DFT results

orthorhombic Ti3Ru4Al (Fmmm, #69)
functional: PET-OMat-S (machine-learned potential)
volume of the conventional unit cell: 459.3 Å³
number of atoms in the cell: 32

orthorhombic LaNb8O14 (Pbam, #55)
functional: r²SCAN
unit cell volume: 564.0 Å³
number of atoms in the cell: 46

tetragonal Ba3SrSn4O12 (P-42m, #111)
functional: GGA-PBE
cell volume V: 287.6 Å³
number of atoms in the cell: 20

orthorhombic Al3BP3Sb (Pmm2, #25)
functional: PET-OMat-S (machine-learned potential)
cell volume: 324.9 Å³
number of atoms in the cell: 16

orthorhombic Ag3BiTe4 (Pmn21, #31)
functional: GGA-PBEsol
unit cell volume: 519.0 Å³
number of atoms in the cell: 16

CaMgCd (Imma)
functional: GGA-PBEsol
cell volume (Z = 4): 304.9 Å³

tetragonal BaLa2ZnO5 (I4/mcm, #140)
functional: r²SCAN
volume of the unit cell (36 atoms): 552.6 Å³
volume per atom: 15.35 Å³

monoclinic YTiRuO6 (P21/m, #11)
functional: r²SCAN
conventional cell volume (18 atoms): 227.3 Å³